We ran r²SCAN on Sr4CoFeN4 (space group P21/m) and found that its density is 4.62 g/cm³, its energy above competing phases is 42 meV/atom and its cohesive energy is 4.27 eV/atom.
We ran r2SCAN+rVV10 on ScYLa2O (space group P4/mmm, #123) and found that its plasma frequency is 3.69 eV, its rms Fermi velocity is 4.09 ×10⁵ m/s, its resistivity times mean free path is 15.6 ×10⁻¹⁶ Ω m², its lowest plasma frequency is 3.67 eV, its highest plasma frequency is 3.70 eV and its resistivity times mean free path along best axis is 15.0 ×10⁻¹⁶ Ω m².
We ran HSE06 on ordered Cs0.5K0.5MgSb0.25As0.75 (space group I4mm, #107) (+1.5% biaxial strain in the (001) plane) and found that its lowest optical phonon at the zone centre (negative if imaginary) is 49.75 cm⁻¹.
When Al3AuCuNiZr3 (space group P-6, #174) is calculated with r²SCAN, the formation energy is -0.64 eV/atom.
When InAl2Br8 (space group C2/m) is calculated with r2SCAN+rVV10, the Neel temperature is 51 K, the mean field temperature is 79 K, the Curie Weiss temperature is -87 K, the magnon bandwidth is 44 meV, the fastest magnon speed is 44 km/s and the slowest magnon speed is 13 km/s.
We ran r²SCAN on K2H6GeO6 (space group R-3) and found that its lowest optical phonon at the zone centre (negative if imaginary) is 111.2 cm⁻¹, its mean electronic relative permittivity is 2.569, its long-wavelength refractive index (mean over directions) is 1.603 and its birefringence (extraordinary less ordinary index) is 0.027.
When Pt2IrCr (space group P4mm, #99) is calculated with r²SCAN, the mean Bader basin volume (Cr) is 9.3 Å³, the mean Bader basin volume (Ir) is 16.1 Å³ and the mean Bader basin volume (Pt) is 16.1 Å³.
We ran r2SCAN+rVV10 shifted to the HSE06 gap on SrGeS2 (space group C2/m, #12) and found that its refractive index at long wavelengths is 2.62, its electronic permittivity is 6.86, its birefringence at long wavelengths is 0.951, its birefringence at 589 nm is 1.704, its onset of direct absorption at 1 per μm is 0.93 eV and its calculated onset above band gap is 0.05 eV.